Calculated properties

Calculations on hexagonal Ce3Ga3Ge2O10S3 (P-62c) with PBEsol yield a cell volume (Z = 2) of 642.6 Å³.
Calculations on YZrCu2In2 (P-6m2) with r2SCAN+SOC yield a unit cell volume of 122.3 Å³ and a number of atoms in the cell of 6.
Calculations on tetragonal HfZrSe4 (I-4m2) with r2SCAN yield a cell volume (12 atoms) of 321.3 Å³ and a volume per atom of 26.78 Å³.
With MACE-MPA-0 (machine-learned potential), we obtain for 2H-CuGaO2 (P63/mmc) a volume of the unit cell of 91.81 Å³, a number of formula units Z of 2 and a volume per atom of 11.48 Å³.
Calculations on trigonal TiTa2WN4 (P3m1) with PBEsol yield a unit cell volume (8 atoms) of 81.64 Å³ and a volume per atom of 10.20 Å³.
Calculations on CaTi2O4-type magnesium chromite with revPBE yield a volume of the conventional unit cell (Z = 4) of 272.2 Å³ and a volume per atom of 9.720 Å³.
Calculations on tetragonal HfGaS (P4/nmm) with PBEsol yield a unit cell volume (Z = 2) of 101.6 Å³ and a volume per atom of 16.94 Å³.
With r2SCAN, we obtain for rhombohedral NdHfAl2 (R3m) a unit cell volume (hexagonal axes, Z = 15) of 1286 Å³.
With HSE06, we obtain for trigonal LiCAF (P-31c) a unit cell volume of 211.3 Å³ and a number of atoms in the cell of 18.
Calculations on LaHTeS (Pm) with PBEsol yield a cell volume V of 200.6 Å³, a number of atoms in the cell of 8 and a volume per atom of 25.07 Å³.
Calculations on W2RhAg (I4/mmm) with MACE-MPA-0 (machine-learned potential) yield a cell volume of 124.7 Å³, a number of formula units Z of 2 and a volume per atom of 15.59 Å³.
Calculations on hexagonal NaLi2 (P63/mmc) with r2SCAN yield a unit cell volume of 324.8 Å³ and a number of formula units Z of 4.